Calculated properties

Ge3Sn4 [R3m]
functional: GGA-PBEsol
unit cell volume (hexagonal axes): 1242 Å³
number of atoms in the cell: 42

TaIrTiAl [F-43m]
functional: MS2
remark: not the ground state
unit cell volume (16 atoms): 247.9 Å³

BaRu2O6 [Fm-3m]
functional: r2SCAN+rVV10
unit cell volume (Z = 4): 463.0 Å³

Cs2Hg3Zr2S8 [P-1]
functional: HSE12s
unit cell volume (Z = 1): 467.0 Å³
volume per atom: 31.14 Å³

TeO2F2 [P4/mmm]
functional: r2SCAN+D3(BJ)
unit cell volume: 88.44 Å³
number of atoms in the cell: 5

vacancy-ordered double perovskite K2PtBr6 [Fm-3m]
functional: GGA-PBE
unit cell volume (Z = 4): 1179 Å³
volume per atom: 32.76 Å³

LaThSe2 [P4/mmm]
functional: GGA-PBEsol
unit cell volume (Z = 1): 104.5 Å³

ordered Nb0.5Ta0.5C [P4/mmm]
functional: optB88-vdW
unit cell volume: 45.20 Å³
number of atoms in the cell: 4

Rb2NbVO2I8 [P-1]
functional: rev-vdW-DF2
unit cell volume (14 atoms): 450.7 Å³

GaAlO3 [Pna2_1]
functional: r²SCAN
unit cell volume: 384.4 Å³
number of formula units Z: 8

Li4MgGe2TeSe6 [Cc]
functional: r²SCAN
unit cell volume: 1400 Å³
number of formula units Z: 4

pyrochlore yttrium dititanate
functional: r2SCAN0
unit cell volume: 1011 Å³
number of atoms in the cell: 88